DFT results

| formula | space group | functional | remark | net moment [μB/formula unit] |
|---|---|---|---|---|
| Mg3Fe3As4 | P-43m | PBE | not the ground state | 4.57 |
| Heusler MnCo2Sb | Fm-3m | PBE | - | 5.99 |
| La5W2O12 | C2/m | r2SCAN+U | - | 1.00 |
| CrIr₂Ag | P6₃/mmc | r2SCAN | - | 0.00 |
| La₂O₂Br | P4/nmm | r2SCAN+rVV10 | - | 0.00 |
| La2PuB6C3 | R-3m | PBEsol | not the ground state | 4.80 |
| TaCrP | P-62m | LDA (VWN) | - | 0.01 |
| CuRuF6 | P-1 | r2SCAN+U | - | 3.00 |
| CaPdSn | Pnma | r2SCAN | - | 0.00 |
| NiO (nickel oxide) | R-3m | PBE+rVV10L+U | - | 0.00 |
| Sc₆Co₂Ru | Immm | r2SCAN | the magnetic order is undecided | 0.12 |
| LaTh₃N₅ | R3m | r2SCAN | - | 0.00 |
| LiMn₂S₄ | Fd-3m | LDA | other calculations of this phase find no net moment | 5.00 |
| Ti2CoVSi2 | R3m | LAK | another spin order may be lower | 1.71 |
| MoMn₃Pd₁₂ | P4/mmm | r2SCAN | - | 14.59 |
| FeSnF₄ | Cmmm | revPBE | another spin order may be lower | 4.00 |
| Sc₃In₂Se₆ | C2/m | r2SCAN+rVV10 | - | 0.00 |
| Ir₂RuSi | I4/mcm | r2SCAN | - | 0.00 |
| Ag₂Te₃ | R-3m | r2SCAN | - | 0.00 |
| Pt₂B | P6₃/mmc | r2SCAN | - | 0.00 |
| DyCo₂Ga | Pmma | r2SCAN | 4f moments left out; the magnetic order is undecided | 0.00 |
| RbMgPuCl₆ | P-31c | r2SCAN+rVV10 | - | 5.00 |
| K₂Sc₂Se₃S | P2₁/m | r2SCAN+rVV10 | - | 0.00 |
| Pd₄AuCd₃ | Pmmm | r2SCAN | - | 0.00 |
| K₂Mg₃Te₄ | Cm | r2SCAN+rVV10 | - | 0.00 |
| Cs₂LiFeCl₆ | Fm-3m | TPSS | not the ground state | 5.00 |
| Na₂C₂O₄ (sodium oxalate) | P2₁/c | r2SCAN+rVV10 | - | 0.00 |
| Zr₆Co₁₆Ge₇ | Fm-3m | r2SCAN | - | 0.00 |
| Fe₃PtNi₄ | C2/m | HSE06 | another spin order may be lower | 12.68 |
| ZrTiZn17 | R3m | r2SCAN | - | 0.00 |
| CuZn2GaS4 | I-42m | r2SCAN | - | 0.00 |
| ScFe2BC | Cmcm | r2SCAN | - | 0.00 |